Calculated properties

When intermetallic BaPtAuIn (No. 160) is calculated with DFT-r2SCAN, the Vzz(Ba) is -11.1 ×10²¹ V/m², the asymmetry parameter η of the Ba EFG tensor is 0.00, the absolute value of eQV_zz/h at the barium nucleus is 63.3 MHz, the Ba NQR frequency ν_NQR (highest line) is 31.7 MHz, the Vzz(In) is 19.9 ×10²¹ V/m² and the asymmetry parameter η of the In EFG tensor is 0.00.
When CsMo3Te3 (cesium molybdenum telluride) (No. 176) is calculated with r2SCAN+rVV10, the daylight transmittance of a 10 nm film is 37 %, the spectral extent of optical hyperbolicity is 0.31 eV and the average interband dielectric loss factor ε″ over the 800–2500 nm band is 1.3.
We ran optB88-vdW on a H_N center (site 6 of 6) in HfZr4NbN6 (hafnium zirconium niobium nitride) (No. 156) (1 in 18) (remark: doubtful: it includes the strain energy of another functional's geometry) and found that its energy of substitution is 2.27 eV.
When ZrTa2Nb6 (C2/m) is calculated with DFT-r2SCAN, the unscreened plasma energy of the conduction electrons is 5.35 eV, the smallest eigenvalue of the unscreened plasma frequency tensor is 5.27 eV, the lowest plasmon frequency is 10.16 eV, the localized surface plasmon resonance quality factor −ε1/ε2 at 633 nm is 0.36, the solar absorptance of an opaque sample is 31 % and the daylight transmittance of a 10 nm film is 28 %.
We ran DFT-r2SCAN on Li4 O5 Se1 (No. 15) (at 300 K) and found that its median mean free path of heat-carrying phonons is 45 nm, its median vg of heat-carrying phonons is 3.9 km/s and its median heat-carrier lifetime is 10 ps.
When In4Ga3AlAs8 (indium gallium aluminum arsenide) (No. 115) is calculated with TASK, the theoretical energy gap is 1.02 eV.
When the intermetallic V2RhPt3(110) surface (No. 25) (8.7 Å film) is calculated with DFT-HSE06, the mean density of states in a window of roughly ±0.2 eV centred on EF is 0.654 states/eV per atom.
We ran r2SCAN+U on CsCeMnO3 (cesium cerium manganese oxide) (No. 63) and found that its dE_g/dP is 69.9 meV/GPa, its theoretical volumetric deformation potential of the energy gap is -2.76 eV, its theoretical volume deformation potential of the minimum direct band gap is -2.76 eV, its normalized volume derivative of the magnetic moment, (V/M)(dM/dV) is 0.06 and its incompressibility K is 39.5 GPa.
When intermetallic Ta5V (No. 123) is calculated with PBEsol+DMFT, the maximum long-time d-shell magnetic moment in the paramagnetic phase is 0.559 μ_B, the largest unscreened (instantaneous) d-shell local moment is 1.932 μ_B and the QP mass enhancement is 1.145.
When BiMn3O6 (bismuth manganese oxide) (No. 2) is calculated with DFT-r2SCAN, the density is 6.71 g cm⁻³, the energy relative to competing phases is 61 meV per atom and the E_coh per atom is 4.75 eV atom⁻¹.
We ran r2SCAN+rVV10 on AuBiSb2 (gold bismuth antimonide) (No. 12) and found that its unscreened plasma energy of the conduction electrons is 7.28 eV, its smallest eigenvalue of the unscreened plasma frequency tensor is 6.29 eV, its lowest plasmon frequency is 15.08 eV, its localized surface plasmon resonance quality factor −ε1/ε2 at 633 nm is 1.4, its solar absorptance of an opaque sample is 18 % and its daylight transmittance of a 10 nm film is 14 %.
When the (110) surface of Ba2ZnWO6 (Fm-3m) (ending in 2 O over Ba2ZnWO2) is calculated with DFT-r2SCAN, the surface energy σ is 0.97 J/m2.